First-principles data

Calculations on UNCl (space group P4/nmm) with rVV10 yield a volume of the conventional unit cell of 109.7 Å³ and a number of atoms in the cell of 6. With PBEsol, we obtain for Ga6N2P3As (space group Cm) a volume of the conventional unit cell (24 atoms) of 411.8 Å³. With PBEsol, we obtain for kullerudite (NiSe2) a volume of the conventional unit cell of 103.5 Å³ and a number of atoms in the cell of 6. With r2SCANh, we obtain for Zn12Sn12BiAs6P17 (space group C2) a volume of the conventional unit cell of 2261 Å³, a number of atoms in the cell of 96 and a volume per atom of 23.55 Å³. With HSE06, we obtain for RbZnInBr6 (space group P312) a volume of the conventional unit cell of 321.5 Å³ and a number of formula units Z of 1. With r2SCAN+SOC, we obtain for Ir4Cu3 (space group R3) a volume of the conventional unit cell (hexagonal axes, 21 atoms) of 278.3 Å³. Calculations on Sr2Pb2CuFeO6 (space group Pmc21) with r2SCAN+U yield a volume of the conventional unit cell of 374.9 Å³ and a number of atoms in the cell of 24. Calculations on ordered Cu2CdSi0.5Ge0.5Se2Te2 (space group P1) with PBEsol yield a volume of the conventional unit cell of 398.4 Å³, a number of atoms in the cell of 16 and a volume per atom of 24.90 Å³.